DFT results

Calculations on Ra2CeO4 in Pbam with HSE06 yield a calculated smallest valence-to-conduction band separation at the same k-point of 4.08 eV, a calculated electronic band gap Eg with SOC included of 3.76 eV and a calculated min. direct gap (incl. SOC) of 3.82 eV. Calculations on Hg3SeTe2 in I-4m2 (uniaxially strained by -0.75% along [100]) with PBEsol (remark: without LO-TO splitting) yield a top zone-centre optical mode of 149 1/cm. Calculations on interstitial O in ScNbO4 in Pnc2 (in the growth that favours it most) with r2SCAN with HSE06 band edges yield an E_form at the VBM (q = +3) of -0.31 eV, an E_form at the VBM (q = +1) of 1.59 eV, an E_form at the VBM (q = 0) of 2.64 eV, an E_form at the VBM (q = -1) of 5.49 eV and an E_form at the VBM (q = -2) of 7.43 eV. With r2SCAN, we obtain for TaCoB2 in Pnma an average volume of tantalum atoms by Bader partitioning of 11.4 Å³, an average volume of cobalt atoms by Bader partitioning of 9.9 Å³ and an average volume of boron atoms by Bader partitioning of 8.1 Å³.